{"formula": "Cd3Hg2Se3Te2", "sg": "Cm", "xc": "r²SCAN", "unit cell volume [Å³]": 628.9, "number of formula units Z": 2}
{"formula": "CaNb2O6", "sg": "C2/m", "xc": "PBEsol", "unit cell volume [Å³]": 245.4, "number of formula units Z": 2}
{"formula": "Au8SnZn2", "sg": "C2/m", "xc": "PBEsol", "unit cell volume (22 atoms) [Å³]": 374.4}
{"formula": "Bi2O6W", "sg": "C2/m", "xc": "HSE06", "unit cell volume [Å³]": 497.5, "number of formula units Z": 4, "volume per atom [Å³]": 13.82}
{"formula": "INaS4", "sg": "I41/amd", "xc": "r²SCAN", "unit cell volume [Å³]": 704.6, "number of atoms in the cell": 24, "volume per atom [Å³]": 29.36}
{"formula": "P4Pd3Pr2", "sg": "C222", "xc": "r²SCAN", "unit cell volume [Å³]": 333.7, "number of formula units Z": 2, "volume per atom [Å³]": 18.54}
{"formula": "Cu3HgAl8", "sg": "Pm-3m", "xc": "PET-OMat-S (machine-learned potential)", "unit cell volume (12 atoms) [Å³]": 205.5}
{"formula": "Ga2Al3Ge10P5", "sg": "Pmm2", "xc": "r²SCAN", "unit cell volume [Å³]": 432.6, "number of atoms in the cell": 20}
{"formula": "Hf3NZr3", "sg": "R3", "xc": "r²SCAN", "unit cell volume (hexagonal axes) [Å³]": 421.9, "number of atoms in the cell": 21}
{"formula": "GaAl3Sb2As2", "sg": "Amm2", "xc": "HSE06", "unit cell volume [Å³]": 415.8, "number of formula units Z": 2}
{"formula": "Pt5V", "sg": "P4/mmm", "xc": "r²SCAN", "unit cell volume [Å³]": 89.43, "number of formula units Z": 1, "volume per atom [Å³]": 14.90}
{"formula": "Nd2O10Tb4", "sg": "C2/c", "xc": "r²SCAN", "unit cell volume (Z = 8) [Å³]": 1980}